Calculated properties

| crystal | symmetry | system | method | result |
|---|---|---|---|---|
| MoAg | No. 51 | - | GGA-PBEsol | near-Fermi-level density of states (DOS, window half-width ≈ 0.2 eV) 0.823 states/eV per atom; average electron speed at the Fermi level 3.865 10⁵ m/s; intraband plasma frequency ωp (isotropic average) 5.345 eV; ⟨ρλ⟩ (orientational average) 8.327 10⁻¹⁶ Ω m² |
| (100)-oriented Fe2Co surface | No. 69 | 7.1 Å slab | GGA-PBE | near-Fermi-level density of states (DOS, window half-width ≈ 0.2 eV) 0.967 states/eV per atom; spin polarization near EF -70.09 %; maximum atom-resolved spin moment 2.943 μ_B |
| TaVCN | P3m1 | on the lattice of TaNbCN | LDA | near-Fermi-level density of states (DOS, window half-width ≈ 0.2 eV) 0.942 states/eV per atom; average electron speed at the Fermi level 2.250 10⁵ m/s; maximum atom-resolved spin moment 0.001 μ_B |
| ordered W0.5Mo0.5C | No. 187 | - | GGA-PBEsol | near-Fermi-level density of states (DOS, window half-width ≈ 0.2 eV) 0.178 states/eV per atom; average electron speed at the Fermi level 5.486 10⁵ m/s; intraband plasma frequency ωp (isotropic average) 3.818 eV; free-carrier plasma energy in the ab plane 3.947 eV; intraband plasma energy for polarisation parallel to the c axis 3.546 eV; ⟨ρλ⟩ (orientational average) 19.46 10⁻¹⁶ Ω m² |